Calculated properties

compound & symmetry & method & result \\
\hline
monoclinic RbGeBrF$_2$ & P2$_1$/m & r2SCAN+rVV10 & average QTAIM atomic volume of Rb 27.3 Å^3; average QTAIM atomic volume of Ge 20.6 Å^3; average QTAIM atomic volume of Br 38.9 Å^3; average QTAIM atomic volume of F 17.0 Å^3 \\
orthorhombic ErFeB$_4$ & Pbam & r2SCAN & average QTAIM atomic volume of Er 12.5 Å^3; average QTAIM atomic volume of Fe 9.7 Å^3; average QTAIM atomic volume of B 8.5 Å^3 \\
rhombohedral Rb$_3$Y$_3$TiSe$_8$ & R$\bar{3}$m & r2SCAN+rVV10 & average QTAIM atomic volume of Rb 28.3 Å^3; average QTAIM atomic volume of Y 15.2 Å^3; average QTAIM atomic volume of Ti 10.2 Å^3; average QTAIM atomic volume of Se 37.5 Å^3 \\
tetragonal Hg$_4$PaI$_5$ & I4/m & r2SCAN+rVV10 & average QTAIM atomic volume of Hg 37.3 Å^3; average QTAIM atomic volume of Pa 21.1 Å^3; average QTAIM atomic volume of I 46.0 Å^3 \\
orthorhombic NaAgMgF$_4$ & Imma & r2SCAN & average QTAIM atomic volume of Na 8.0 Å^3; average QTAIM atomic volume of Ag 23.4 Å^3; average QTAIM atomic volume of Mg 4.5 Å^3; average QTAIM atomic volume of F 15.1 Å^3 \\
type-II clathrate Na$_3$Si$_{17}$ & - & r2SCAN & average QTAIM atomic volume of Na 10.9 Å^3; average QTAIM atomic volume of Si 21.5 Å^3 \\
tetragonal Sr$_6$Cu$_3$N$_5$ & P4$_2$mc & r2SCAN & average QTAIM atomic volume of Sr 19.6 Å^3; average QTAIM atomic volume of Cu 19.4 Å^3; average QTAIM atomic volume of N 19.4 Å^3 \\
orthorhombic Ag$_{13}$Al$_3$ & Amm2 & r2SCAN & average QTAIM atomic volume of Ag 17.9 Å^3; average QTAIM atomic volume of Al 12.2 Å^3 \\
tetragonal calcium tetraboride (CaB$_4$) & P4/mbm & r2SCAN & average QTAIM atomic volume of Ca 12.2 Å^3; average QTAIM atomic volume of B 10.0 Å^3 \\
orthorhombic Mg$_5$Al$_2$Sb$_6$ & Pbam & r2SCAN+rVV10 & average QTAIM atomic volume of Mg 7.4 Å^3; average QTAIM atomic volume of Al 10.1 Å^3; average QTAIM atomic volume of Sb 46.0 Å^3 \\
triclinic C$_6$H$_{14}$O$_2$S$_2$ & P$\bar{1}$ & r2SCAN+rVV10 & average QTAIM atomic volume of C 9.4 Å^3; average QTAIM atomic volume of H 6.0 Å^3; average QTAIM atomic volume of O 17.0 Å^3; average QTAIM atomic volume of S 18.0 Å^3 \\
monoclinic K$_2$In$_2$RuO$_6$ & C2/m & r2SCAN & average QTAIM atomic volume of K 18.8 Å^3; average QTAIM atomic volume of In 12.3 Å^3; average QTAIM atomic volume of Ru 11.2 Å^3; average QTAIM atomic volume of O 14.7 Å^3 \\